Simulation summary

| Crystal | Symmetry | Functional | Formation energy [eV/atom] | observed |
|---|---|---|---|---|
| YCu3Ni4O12 | Im-3 | r2SCAN+U | -1.27 | - |
| LiGaI₄ (lithium tetraiodogallate) | P2₁/c | r2SCAN+rVV10 | -0.84 | - |
| B₂EuOsRh | F222 | r2SCAN meta-GGA | -0.57 | - |
| C₁₄H₁₄ClNO₂S | P-1 | r2SCAN+rVV10 | -0.16 | - |
| MnPd₅Sc₂ | Pbam | r2SCAN meta-GGA | -0.84 | - |
| BiSn2O6 | P42/mnm | r2SCAN+rVV10 | -1.61 | - |
| Tl2O | R-3m | r2SCAN, corrected for spin-orbit coupling | -0.59 | formation enthalpy = -42.8 kcal/mol, or -0.619 eV/atom |
| NbO₇Tb₃ | Cmcm | r2SCAN meta-GGA | -3.63 | - |